Computed values

amorphous Sb54Te33Ge13; r²SCAN+rVV10 (remark: a learned potential made the glass); vibrational entropy S_vib at room temperature: 5.76 k_B per atom; zero-point vibrational energy: 18.9 meV atom⁻¹
amorphous Fe73B15Ti12; r2SCAN (remark: a learned potential made the glass); vibrational entropy S_vib at room temperature: 3.14 k_B per atom; zero-point vibrational energy: 45.5 meV atom⁻¹
amorphous Te59Ge36Sn5; r²SCAN+rVV10 (remark: a learned potential made the glass); vibrational entropy S_vib at room temperature: 5.65 k_B per atom; zero-point vibrational energy: 19.9 meV atom⁻¹
amorphous Fe75P25; r2SCAN (remark: a learned potential made the glass); vibrational entropy S_vib at room temperature: 3.32 k_B per atom; zero-point vibrational energy: 41.1 meV atom⁻¹
amorphous In2O3-Ga2O3-ZnO-SnO2 (molar ratio 42.1:16.7:25.4:15.9); r²SCAN+rVV10 (remark: a learned potential made the glass); vibrational entropy S_vib at room temperature: 2.61 k_B per atom; zero-point vibrational energy: 62.8 meV atom⁻¹
amorphous Ta2O5-ZrO2 (molar ratio 39.9:60.1); r²SCAN+rVV10 (remark: a learned potential made the glass); vibrational entropy S_vib at room temperature: 2.37 k_B per atom; zero-point vibrational energy: 70.5 meV atom⁻¹
amorphous Se55Ge28Ga17; r²SCAN+rVV10 (remark: a learned potential made the glass); vibrational entropy S_vib at room temperature: 4.71 k_B per atom; zero-point vibrational energy: 27.2 meV atom⁻¹
amorphous TiO2-HfO2-La2O3 (molar ratio 55.6:33.3:11.1); r²SCAN+rVV10 (remark: a learned potential made the glass); vibrational entropy S_vib at room temperature: 2.35 k_B per atom; zero-point vibrational energy: 68.8 meV atom⁻¹
amorphous (TeO2)0.8(Li2O)0.1(Nb2O5)0.1; r²SCAN+rVV10 (remark: a learned potential made the glass); vibrational entropy S_vib at room temperature: 2.74 k_B per atom; zero-point vibrational energy: 64.3 meV atom⁻¹
amorphous Te68Sb23Sn9; r²SCAN+rVV10 (remark: a learned potential made the glass); vibrational entropy S_vib at room temperature: 6.17 k_B per atom; zero-point vibrational energy: 16.2 meV atom⁻¹
amorphous Hf60Ba35Sc5 oxide; r²SCAN+rVV10 (remark: a learned potential made the glass); vibrational entropy S_vib at room temperature: 2.92 k_B per atom; zero-point vibrational energy: 58.9 meV atom⁻¹
amorphous Se80In15Sb5; r²SCAN+rVV10 (remark: a learned potential made the glass); vibrational entropy S_vib at room temperature: 5.27 k_B per atom; zero-point vibrational energy: 23.4 meV atom⁻¹
amorphous TiO2-BaO-SiO2-Bi2O3 (molar ratio 64.2:19.7:12.4:3.6); r²SCAN+rVV10 (remark: a learned potential made the glass); vibrational entropy S_vib at room temperature: 2.37 k_B per atom; zero-point vibrational energy: 72.7 meV atom⁻¹
amorphous SnO2-In2O3-ZnO-Ga2O3 (molar ratio 37.7:18.2:32.5:11.7); r²SCAN+rVV10 (remark: a learned potential made the glass); vibrational entropy S_vib at room temperature: 2.55 k_B per atom; zero-point vibrational energy: 64.3 meV atom⁻¹
amorphous Se57Ge26S17; r²SCAN+rVV10 (remark: a learned potential made the glass); vibrational entropy S_vib at room temperature: 4.58 k_B per atom; zero-point vibrational energy: 31.6 meV atom⁻¹
amorphous Al0.56Hf0.33Si0.11O0.69N0.69; r²SCAN+rVV10 (remark: a learned potential made the glass); vibrational entropy S_vib at room temperature: 1.86 k_B per atom; zero-point vibrational energy: 85.8 meV atom⁻¹
amorphous Al89Si11 oxynitride with 50% N; r²SCAN+rVV10 (remark: a learned potential made the glass); vibrational entropy S_vib at room temperature: 1.43 k_B per atom; zero-point vibrational energy: 95.3 meV atom⁻¹
amorphous B45H10N45 (ρ = 2.559 g/cm³); r²SCAN+rVV10 (remark: a learned potential made the glass); vibrational entropy S_vib at room temperature: 0.735 k_B per atom; zero-point vibrational energy: 164 meV atom⁻¹
amorphous W37Mo26Fe20Si17; r2SCAN (remark: a learned potential made the glass; some cells are partly ordered); vibrational entropy S_vib at room temperature: 3.88 k_B per atom; zero-point vibrational energy: 34.8 meV atom⁻¹
amorphous Te70In18Se12; r²SCAN+rVV10 (remark: a learned potential made the glass); vibrational entropy S_vib at room temperature: 5.93 k_B per atom; zero-point vibrational energy: 17.9 meV atom⁻¹
amorphous HfO2-Al2O3 (molar ratio 85.7:14.3); r²SCAN+rVV10 (remark: a learned potential made the glass); vibrational entropy S_vib at room temperature: 2.26 k_B per atom; zero-point vibrational energy: 72.6 meV atom⁻¹
amorphous Al0.52B0.48O1.02N0.32; r²SCAN+rVV10 (remark: a learned potential made the glass); vibrational entropy S_vib at room temperature: 1.41 k_B per atom; zero-point vibrational energy: 112 meV atom⁻¹
amorphous SiO2-Al2O3-SrO (molar ratio 50.6:20.5:28.9); r²SCAN+rVV10 (remark: a learned potential made the glass); vibrational entropy S_vib at room temperature: 2.02 k_B per atom; zero-point vibrational energy: 89.4 meV atom⁻¹
amorphous Se46Ge31S23; r²SCAN+rVV10 (remark: a learned potential made the glass); vibrational entropy S_vib at room temperature: 4.40 k_B per atom; zero-point vibrational energy: 33.7 meV atom⁻¹